Computed values

TaW (Pm3̄m) | DFT-r2SCAN | net magnetic moment per formula unit 0.00 μB
MnCN2 (R-3m) | DFT-r2SCAN | total magnetic moment 0.00 μB/formula unit
CoFe₃NiPd (Amm2) | DFT-r2SCAN (remark: another spin order may be lower) | magnetic moment 11.25 μB/formula unit
RuTi₂ (I4/mmm) | DFT-r2SCAN | magnetic moment 0.00 μB per formula unit
cubic O₃PbV | DFT-HSE06 (remark: doubtful) | total magnetic moment 1.00 μB/formula unit
double perovskite Ba₂MoNiO₆ | PBE+U | magnetic moment 0.00 μB/formula unit
Cu₄YZn₂ (I4/mmm) | DFT-r2SCAN | net moment 0.00 μB/formula unit
O₄SiW (C2/m) | DFT-HSE06 | magnetic moment 0.00 μB/formula unit
Bi₂FeMnO₆ (R3) | DFT-PBEsol (remark: another spin order may be lower) | net magnetic moment per formula unit 7.00 μB
HIrSr₂Zn (R3m) | rev-vdW-DF2 | total magnetic moment per formula unit 0.00 μB
lutetium monoxide (LuO) (Fm3̄m) | DFT-r2SCAN | net moment 0.00 μB per formula unit
Co₉NiTa₂ (P4/mmm) | HISS (remark: doubtful: the cell isn't fully relaxed; another spin order may be lower) | net magnetic moment per formula unit 13.05 μB
CuGeLaSe₄ (I4̄) | r2SCAN+rVV10 | magnetic moment 0.00 μB per formula unit
K2Pd3S4 (Fddd) | r2SCAN+rVV10 | magnetic moment per formula unit 0.00 μB
CsHf2Br9 (P2/c) | r2SCAN+rVV10 | total magnetic moment 0.00 μB/formula unit
C₂N₆Ta₂Ti₅ (P1̄) | DFT-r2SCAN | net moment per formula unit 0.00 μB